Calculated properties

1. monoclinic Sn$_2$Ca$_4$S$_3$O$_5$ (space group Pm, no. 6): r2SCAN (remark: doubtful) direction-averaged hole mass m$_h$ (harmonic mean) 0.865 m_0
2. monoclinic GaInSSe$_2$ (space group Cc, no. 9): PBEsol (remark: doubtful) direction-averaged hole mass m$_h$ (harmonic mean) 1.068 m_0
3. monoclinic Ca$_2$SrBaO$_8$ (space group C2/m, no. 12): MS1 (remark: doubtful) direction-averaged hole mass m$_h$ (harmonic mean) 2.562 m_0
4. tetragonal MgBa$_2$S$_2$I$_2$ (space group I4/mmm, no. 139): TM direction-averaged hole mass m$_h$ (harmonic mean) 0.894 m_0
5. orthorhombic YF$_3$ (space group Pmmn, no. 59): HSE06 (remark: doubtful) direction-averaged hole mass m$_h$ (harmonic mean) 1.726 m_0
6. rhombohedral Y$_2$S$_2$Se (space group R$\bar{3}$m, no. 166): rMS-RPBEl direction-averaged hole mass m$_h$ (harmonic mean) 1.037 m_0
7. Zn2SiO4 (space group Cmmm): PBEsol (remark: doubtful) direction-averaged hole mass m$_h$ (harmonic mean) 1.676 m_0
8. rhombohedral Zn$_4$RbP$_3$ (space group R$\bar{3}$m, no. 166): TASK direction-averaged hole mass m$_h$ (harmonic mean) 0.293 m_0
9. orthorhombic MgPb$_2$Se$_3$ (space group Immm, no. 71), (001)-plane biaxial strain: +1%: LDA direction-averaged hole mass m$_h$ (harmonic mean) 0.180 m_0, E$_{strain}$ 1.646 meV per atom, average in-plane stress (tensile positive) 1.070 GPa
10. BaCu2TiTe3Se (space group P1): PBEsol direction-averaged hole mass m$_h$ (harmonic mean) 0.373 m_0, G$_{Hill}$ 14.65 GPa, modulus of elasticity (Hill average) 38.45 GPa, VRH Poisson's ratio 0.312, isotropic aggregate V$_P$ 3.103 km/s
11. monoclinic W$_4$S$_6$TeSe (space group Pm, no. 6): r²SCAN+D3(BJ) direction-averaged hole mass m$_h$ (harmonic mean) 0.753 m_0, G$_{Hill}$ 39.92 GPa, modulus of elasticity (Hill average) 97.41 GPa, enthalpy of mixing ΔH$_{mix}$ from the R3m end members W$_2$S$_3$Te and W$_2$S$_3$Se -3.247 meV per atom, VRH Poisson's ratio 0.220
12. tetragonal ZnCd$_4$S$_5$ (space group I$\bar{4}$m2, no. 119): LDA direction-averaged hole mass m$_h$ (harmonic mean) 0.270 m_0
13. cubic SiCl$_4$ (space group I$\bar{4}$3m, no. 217), under 1.5 GPa: TASK direction-averaged hole mass m$_h$ (harmonic mean) 1.919 m_0, median of the energy distribution of optical transitions 12.69 eV
14. monoclinic Sr$_2$BaS$_3$ (space group C2/m, no. 12): PBEsol+SOC direction-averaged hole mass m$_h$ (harmonic mean) 0.534 m_0, relative energy E$_{rel}$ (reference: Immm ordering) -3.378 meV per atom
15. tetragonal Al$_2$InAg$_3$Se$_6$ (space group I$\bar{4}$2d, no. 122): r2SCAN direction-averaged hole mass m$_h$ (harmonic mean) 0.415 m_0, relative energy E$_{rel}$ (reference: I$\bar{4}$ ordering) 1.070 meV per atom
16. tetragonal K$_2$GeCl$_6$ (space group I4/m, no. 87): r2SCAN (remark: doubtful) direction-averaged hole mass m$_h$ (harmonic mean) 1.557 m_0